Computed values

Ca2B6O11 (space group P21/c, #14), V(B)[0], Wyckoff 4e, x = 0.29, y = 0.06, z = 0.96, boron-rich growth conditions by r²SCAN => energy of formation with atoms fixed at their unrelaxed positions 10.95 eV, change in total magnetic moment 1 μ_B
Ta5Cu (space group P4/mmm, #123) by r²SCAN => calculated band-gap energy 0.0 eV
TiV3O8 (space group Cc) by r2SCAN+U => stiffness matrix element C46 4.6 GPa
TiSSe (space group P63mc, #186), at the lattice parameters of SnSSe by r2SCAN+D3(BJ) => minimum optical phonon frequency ω_min at the Γ point (imaginary modes negative) 15.98 1/cm
ordered In0.25Al0.75As (space group R3m, #160) by r²SCAN => minimum optical phonon frequency ω_min at the Γ point (imaginary modes negative) 46.34 1/cm, average lattice thermal conductivity at 300 K 27.86 W/m·K, lattice thermal conductivity κ⊥ (normal to c) at 300 K 34.87 W/m·K, direction-averaged lattice contribution to the thermal conductivity at 300 K with every element isotopically pure 27.88 W/m·K
NaLiSn2F6 (space group R3, #146) by r²SCAN (remark: doubtful) => minimum optical phonon frequency ω_min at the Γ point (imaginary modes negative) 34.51 1/cm, relative permittivity εr (electronic contribution, averaged over directions) 2.629, long-wavelength index of refraction (isotropic average) 1.621, signed birefringence (nε − nω) -0.014
Zr2Re7N14 (space group C2221) by GGA-PBEsol => B0 226 GPa
C12H7Br3O (space group P-1, #2) by r2SCAN+rVV10 shifted to the HSE06 gap => absorption threshold for vertical transitions at α = 1 μm⁻¹ 4.50 eV, calculated optical absorption onset relative to Eg 0.07 eV, absorption threshold for vertical transitions at α = 10 μm⁻¹ 4.87 eV, absorption coefficient at 589 nm from direct transitions 0.00 per μm, limiting efficiency of a 0.5-micrometre-thick solar cell based on the direct absorption spectrum 0.0 %
Cu4Au3Al4 (space group I4/mmm) by r²SCAN => ε′(633 nm) -12, imaginary permittivity ε″ at 633 nm 17
Ta2O5 (space group Pbam, #55), +1% strain applied along the [100] axis by r²SCAN => maximum distance from O to its first-shell neighbors 2.049 Å
ScNiCoIn (space group F-43m) by HSE => minimum optical phonon frequency ω_min at the Γ point (imaginary modes negative) 151.7 1/cm
ThSi2-type YbSi2 by r²SCAN => stiffness matrix element C11 92.3 GPa, stiffness matrix element C12 32.0 GPa, stiffness matrix element C13 65.7 GPa, stiffness matrix element C33 205 GPa, stiffness matrix element C44 46.4 GPa, stiffness matrix element C66 50.3 GPa